{"compound": "a-Ni50W17Ta8B25", "method": "DFT (r2SCAN)", "remark": "a learned potential made the glass; this method failed its lab check", "κ_total(600 K) [W m-1 K-1]": 9.42}
{"compound": "Y6Ge2TeS3", "space_group": "C2/m", "method": "DFT (r2SCAN)", "ε2^inter(3 eV)": 7.4, "ε2^inter(5 eV)": 7.1}
{"compound": "ScZrTc4", "space_group": "#186", "method": "DFT (PBEsol)", "logarithmic average phonon frequency ω_log [meV]": 16.2, "clean-limit London penetration depth [nm]": 74, "clean-limit coherence length [nm]": 16, "superconducting gap anisotropy on the Fermi surface [%]": 28, "λ⟨ω²⟩ [meV²]": 348}
{"compound": "Y6Pd2S", "space_group": "#14", "method": "DFT (r2SCAN)", "net magnetic moment μ [μ_B/atom]": 0.17}